DFT results

- Y₄GeO₈ (Pnma), (010) face, terminated by O over O, Y and Y₂GeO₄, from the bulk band edges: r2SCAN meta-GGA surface IP 5.78 eV